First-principles data

Q: What does the Bethe-Salpeter equation (on r²SCAN's bands) give for delafossite YCuO2 in R-3m?
A: The binding energy of the lowest singlet exciton by the Bethe-Salpeter equation is 0.557 eV.